Simulation summary

1. Mn6FeIr3Ga2 (I-4m2): r2SCAN V/N 13.7 Å^3/atom
2. Cu2FeSiS4 (I-42m): PBEsol (remark: not the ground state) V/N 17.2 Å^3/atom
3. BaHfTe3 (R-3c): PBEsol V/N 33.7 Å^3/atom
4. SI2O6 (C2/c): r2SCAN+rVV10 V/N 15.9 Å^3/atom